With DFT (r2SCAN), we obtain for VNi₄Pt₄ intermetallic (#139) a field gradient Vzz (V) of 1.77 ×10²¹ V/m², a field gradient's asymmetry (V) of 0.00, a quadrupole coupling size (V) of 2.22 MHz, a highest NQR line (V) of 0.476 MHz, a field gradient Vzz (Ni) of -0.65 ×10²¹ V/m² and a field gradient's asymmetry (Ni) of 0.82. Calculations on potassium sodium silver fluoride (K₃Na₂AgF₉) (#12) with DFT (r2SCAN) yield a field gradient Vzz (Na) of -0.18 ×10²¹ V/m², a field gradient's asymmetry (Na) of 0.16, a quadrupole coupling size (Na) of 0.463 MHz, a highest NQR line (Na) of 0.233 MHz, a field gradient Vzz (Ag) of 13.9 ×10²¹ V/m² and a field gradient's asymmetry (Ag) of 0.01. Calculations on cesium barium cadmium bromide (Cs₂BaCdBr₆) (#14) with r2SCAN+rVV10 yield a field gradient Vzz (Cs) of -2.73 ×10²¹ V/m², a field gradient's asymmetry (Cs) of 0.94, a quadrupole coupling size (Cs) of 0.227 MHz, a highest NQR line (Cs) of 0.044 MHz, a field gradient Vzz (Ba) of -1.00 ×10²¹ V/m² and a field gradient's asymmetry (Ba) of 0.97. With DFT (r2SCAN), we obtain for Ba₂Cu₂Zn₃ intermetallic (#12) a field gradient Vzz (Ba) of -18.4 ×10²¹ V/m², a field gradient's asymmetry (Ba) of 0.50, a quadrupole coupling size (Ba) of 105 MHz, a highest NQR line (Ba) of 54.7 MHz, a field gradient Vzz (Cu) of 4.83 ×10²¹ V/m² and a field gradient's asymmetry (Cu) of 0.35. With DFT (r2SCAN), we obtain for Al₂GeSe₄ (#66) a field gradient Vzz (Al) of -0.97 ×10²¹ V/m², a field gradient's asymmetry (Al) of 0.53, a quadrupole coupling size (Al) of 3.43 MHz, a highest NQR line (Al) of 0.978 MHz, a field gradient Vzz (Ge) of -1.74 ×10²¹ V/m² and a field gradient's asymmetry (Ge) of 0.49. Calculations on cesium mercury indium bromide (CsHgInBr₄) (#12) with r2SCAN+rVV10 yield a field gradient Vzz (Cs) of -2.55 ×10²¹ V/m², a field gradient's asymmetry (Cs) of 0.18, a quadrupole coupling size (Cs) of 0.211 MHz, a highest NQR line (Cs) of 0.045 MHz, a field gradient Vzz (In) of 4.08 ×10²¹ V/m² and a field gradient's asymmetry (In) of 0.33. With DFT (r2SCAN), we obtain for BiPbO₂At (#107) a field gradient Vzz (Pb) of -16.6 ×10²¹ V/m², a field gradient's asymmetry (Pb) of 0.00, a field gradient Vzz (Bi) of -15.6 ×10²¹ V/m², a field gradient's asymmetry (Bi) of 0.00, a quadrupole coupling size (Bi) of 160 MHz and a highest NQR line (Bi) of 26.6 MHz. Calculations on francium lithium hydride (Fr₂LiH₃) (#63) with r2SCAN+rVV10 yield a field gradient Vzz (Fr) of 13.8 ×10²¹ V/m², a field gradient's asymmetry (Fr) of 0.27, a field gradient Vzz (Li) of -0.123 ×10²¹ V/m², a field gradient's asymmetry (Li) of 0.57, a quadrupole coupling size (Li) of 0.119 MHz and a highest NQR line (Li) of 0.062 MHz.